Calculated properties

We ran r²SCAN on KNb3Sb5 in P6/mmm and found that its total magnetization per formula unit is 0.00 μB.

When monoclinic LiBTeO5 in C2/c is calculated with r²SCAN, the total magnetization per formula unit is 0.00 μB.